Simulation summary

Q: What does r2SCAN meta-GGA give for Al2 Ge1 Te1 (space group I$\bar{4}$2d)?
A: The unit cell volume is 426.7 Å³ and the number of atoms in the cell is 16.

Q: What does MACE-MPA-0 (machine-learned potential) give for thorium silicide (ThSi) (space group Pm$\bar{3}$m)?
A: The unit cell volume (Z = 1) is 48.32 Å³ and the volume per atom is 24.16 Å³.

Task: estimate the DFT-LDA result for beta-SrBr$_{2}$.
Answer: unit cell volume (Z = 4) 372.8 Å³

Q: What does PET-MAD-S 1.6 (machine-learned potential) give for the Zr-Hg compound ZrHg$_{3}$ (space group Pm$\bar{3}$m)?
A: The unit cell volume is 86.32 Å³ and the number of formula units Z is 1.